DFT results

Formula  Method  Closest atomic contact across the interface [Å]  Interfacial dipole shift [eV]
InP (110) with a VN (100) overlayer, lattice match 2  r²SCAN+rVV10  2.58  -0.962
NaN$_{3}$ (01$\bar{1}$2) with a HfTe$_{2}$ (0001) overlayer  r²SCAN+rVV10  3.31  0.01